crystal & symmetry & theory & result \\
\hline
Fe$_3$P & Fm$\bar{3}$m, no. 225 & r²SCAN & cell volume V 171.2 Å³; number of atoms in the cell 16; volume per atom 10.70 Å³ \\
Pt$_3$S$_4$ & R$\bar{3}$m, no. 166 & optB86b-vdW & cell volume V (hexagonal axes, 21 atoms) 373.6 Å³ \\
BePH$_3$ & C2, no. 5 & r²SCAN+rVV10 & cell volume V (Z = 4) 258.0 Å³; volume per atom 12.90 Å³ \\
CaGa$_2$ & P6$_3$/mmc, no. 194 & PBEsol & cell volume V (Z = 2) 122.4 Å³ \\
RhSbO4 & I41md & r²SCAN & cell volume V 268.1 Å³; number of atoms in the cell 24 \\
Se & P$\bar{3}$m1, no. 164 & r²SCAN+rVV10 & cell volume V (3 atoms) 71.76 Å³ \\
In2SeS & Pmn21 & PBE & cell volume V 219.3 Å³; number of formula units Z 2; volume per atom 27.41 Å³ \\
Hf2Zr6ON & I4/mmm & SevenNet-l3i5 (machine-learned potential) & cell volume V 380.5 Å³; number of atoms in the cell 20 \\
Sc$_6$CdB$_2$Sb & P4/mmm, no. 123 & PBEsol & cell volume V (Z = 1) 195.7 Å³ \\
KCdSb & P4/nmm, no. 129 & r²SCAN+rVV10 & cell volume V 188.2 Å³; number of formula units Z 2 \\
PrMn$_2$Si$_2$C & P4/mmm, no. 123 & r²SCAN & cell volume V 87.90 Å³; number of formula units Z 1; volume per atom 14.65 Å³ \\
BaPtSn & P$\bar{6}$m2, no. 187 & OFR2 & cell volume V 86.83 Å³; number of atoms in the cell 3 \\